r²SCAN predicts that CaCu5-type YNi5 has an average linear coefficient of thermal expansion (CTE) at 100 K of 6.3 ppm/°C, an average linear coefficient of thermal expansion (CTE) at 200 K of 9.7 ppm/°C, an average linear coefficient of thermal expansion (CTE) at room temperature of 10.7 ppm/°C, an average linear coefficient of thermal expansion (CTE) at 400 K of 11.1 ppm/°C, an average linear coefficient of thermal expansion (CTE) at 500 K of 11.3 ppm/°C and an average linear coefficient of thermal expansion (CTE) at 700 K of 11.6 ppm/°C. r²SCAN predicts that Heusler Ru2TiSi has an average linear coefficient of thermal expansion (CTE) at 1000 K of 7.3 ppm/°C and an average linear coefficient of thermal expansion (CTE) at 1300 K of 7.3 ppm/°C.